Simulation summary

At the HSE12 level, MnMg2Se3 [Imm2] (remark: not the ground state) shows a net moment of 0.8 μB/atom.
According to r2SCAN+rVV10, boron monophosphide (BP) [R3m] has a Debye mean of the sound speeds of 8.35 km/s, a highest sound speed in any direction of 12.51 km/s, a lowest sound speed in any direction of 7.01 km/s, an acoustic impedance of a polycrystal of 34.7 MRayl and a least lattice thermal conductivity at 300 K by Cahill's model of 1.65 W/(m K).
According to r2SCAN with HSE06's shift, amorphous Ge13Te87 (remark: a learned potential made the glass) has a refractive index at 1550 nm of 4.818.
According to r2SCAN+U+rVV10, the (001) surface of Cu2V2O7 [C2] has a surface energy of 0.3 J/m2.
At the r2SCAN+rVV10 level, YSeCl [Pmmn] shows a mean Bader charge (Y) of 2.05 e, a mean Bader charge (Se) of -1.30 e and a mean Bader charge (Cl) of -0.75 e.
According to r²SCAN, hexagonal delafossite CuYO2 (+3.6% shear strain between [11-20] and [1-100]) has a lowest optical phonon at the zone centre (negative if imaginary) of 38.25 cm⁻¹, a mean electronic relative permittivity of 4.641 and a long-wavelength refractive index (mean over directions) of 2.154.
According to r2SCAN+rVV10, NbTlOI4 [C2] has a hole mass (along c) of 0.31 m_e, a hole mass (normal to the bc plane) of 0.94 m_e and a hole mass (along b) of 2.9 m_e.
At the HISS level, Al6Ag2NiRu [Amm2] shows a calculated band gap of 0.0 eV.
According to r²SCAN, RuCo4Nb [F-43m] has an elastic constant (C11) of 352 GPa, an elastic constant (C12) of 170 GPa and an elastic constant (C44) of 104 GPa.
According to r2SCAN+rVV10, I-43d Y2C3 (110) on an I-42d CuInSe2 (110) substrate (remark: this method failed a lab check: work of separation) has a work of separation of 2.02 J/m².
At the PBEsol+SOC level, CoRhBaP2 [I-4m2] (on the lattice of BaRhCoAs2) shows a net moment of 0.1 μB/atom.
At the r²SCAN level, Pt2Pd2NiTi [Pmc21] shows a mean Bader basin volume (Ti) of 8.8 Å³, a mean Bader basin volume (Ni) of 11.4 Å³, a mean Bader basin volume (Pd) of 15.0 Å³ and a mean Bader basin volume (Pt) of 17.8 Å³.